formula, space group, functional, cell volume [Å³], number of formula units Z
F₆₄Sb₁₆TeZn₇, C2/m, rev-vdW-DF2, 2670, 2
Mo₂SeTe₃, P6̄m2, r²SCAN+rVV10, 291.8, 2